First-principles data

compound	space group	experimental value	method	remark	ΔE<sub>f</sub> [eV atom⁻¹]
TaNb2Cr4Mo	Pmmm	-	N12	-	0.12
KSrBe<sub>2</sub>(BO<sub>3</sub>)<sub>2</sub>F	P6<sub>3</sub>/m	-	DFT (r2SCAN)	-	-2.96
Fe<sub>4</sub>GeAs<sub>3</sub>	Pm	-	DFT (r2SCAN)	-	-0.05
In<sub>2</sub>Al	C2/c	-	DFT (r2SCAN)	-	0.09
Cu4WSe5	Cm	-	r²SCAN+rVV10	-	-0.27
Cs<sub>2</sub>Pa<sub>3</sub>O<sub>8</sub>	C2/m	-	DFT (r2SCAN)	-	-3.32
Cd3Se2Te	P3m1	-	OFR2	-	-0.59
LiHfPdIn	F-43m	-	DFT (r2SCAN)	-	-0.58
InGaPAs	Pmc2<sub>1</sub>	-	DFT (r2SCAN)	-	-0.42
Y3Np2O10	C2/m	-	DFT (r2SCAN)	-	-3.58
alpha-tin monoxide	-	formation enthalpy -1.4547 eV/atom (tetragonal, 298 K)	r²SCAN+D4	-	-1.40
Ti<sub>2</sub>V<sub>3</sub>Rh	R-3m	-	AM05	-	-0.28
Ga3InAs2Sb2	Pmm2	-	DFT (LDA)	-	-0.18
Y3Mg2TiS8	R-3m	-	DFT (r2SCAN)	-	-2.02
ZrRhGe	Pnma	-	DFT (LDA)	doubtful: it includes the strain energy of another functional's geometry	-0.99
Er2SbSe	R-3m	-	DFT (r2SCAN)	doubtful: the cells may be in different spin or electronic states, so their differences needn't come from the stated change	-1.65
BiNi<sub>2</sub>GaO<sub>6</sub>	R3	-	hybrid DFT (HSE06)	-	-1.18
MgCoO<sub>2</sub>	P4/m	-	r²SCAN+U	-	-2.14
AlBa2SbS5	Pnma, No. 62	-	r²SCAN+rVV10	-	-1.66
Fe2Be15Al2	R-3m	-	DFT (r2SCAN)	-	-0.12
Ti	P6/mmm	-	DFT (r2SCAN)	-	0.00
La2PmCuS5	Cmc21	-	DFT (r2SCAN)	-	-2.11
Y3MgPt8	R3m	-	DFT (r2SCAN)	-	-1.07
Mg<sub>4</sub>Sn<sub>3</sub>GeP<sub>8</sub>	P1	-	DFT (LDA)	doubtful: it includes the strain energy of another functional's geometry	-0.26